orthorhombic perovskite barium titanate
functional: PBE+U
unit cell volume (10 atoms): 132.7 Å³

orthorhombic V5OsBeSi (space group Pmm2, no. 25)
functional: r2SCAN
unit cell volume: 99.60 Å³
number of atoms in the cell: 8

monoclinic CaCu5Sb (space group P2_1/m, no. 11)
functional: r2SCAN
unit cell volume (Z = 2): 227.9 Å³

cubic Sr2NiPtZn6 (space group Fm-3m, no. 225)
functional: r2SCAN
unit cell volume: 841.2 Å³
number of atoms in the cell: 40
volume per atom: 21.03 Å³

fluorite CdF2 (space group Fm-3m)
functional: PBE0
unit cell volume: 158.6 Å³
number of atoms in the cell: 12

cubic Ru3Sn7 (space group Im-3m, no. 229)
functional: B3LYP
unit cell volume: 862.0 Å³
number of atoms in the cell: 40
volume per atom: 21.55 Å³

C14 YMg2 (space group P6_3/mmc, no. 194)
functional: r2SCAN
unit cell volume (Z = 4): 312.8 Å³

trigonal Sn2As2Te5 (space group P-3m1, no. 164)
functional: r²SCAN+rVV10
unit cell volume: 265.1 Å³
number of atoms in the cell: 9

trigonal Hf2W3VC6 (space group P3m1, no. 156)
functional: HSE06
unit cell volume (Z = 1): 127.4 Å³
volume per atom: 10.62 Å³

orthorhombic CaAg (space group Cmcm, no. 63)
functional: r2SCAN
unit cell volume (Z = 4): 214.8 Å³

tetragonal ScRhPtSn (space group I-4m2, no. 119)
functional: r2SCAN
unit cell volume: 135.4 Å³
number of atoms in the cell: 8
volume per atom: 16.93 Å³

monoclinic BiSb3Se2S4 (space group Cm, no. 8)
functional: PET-OMAD-S+D3(BJ) (machine-learned potential)
unit cell volume (Z = 2): 471.3 Å³

In4Al2As3Sb3 (space group P3m1)
functional: PBEsol
unit cell volume: 355.1 Å³
number of atoms in the cell: 12

rhombohedral BiAsFeAlO6 (space group R3, no. 146)
functional: PBE
unit cell volume (hexagonal axes): 383.4 Å³
number of formula units Z: 3

Ga3GeSbSiSe3 (space group P21)
functional: r²SCANh
unit cell volume (Z = 2): 452.0 Å³
volume per atom: 25.11 Å³

tetragonal NbTa2C3 (space group I4/mmm, no. 139)
functional: r2SCAN
unit cell volume (12 atoms): 133.9 Å³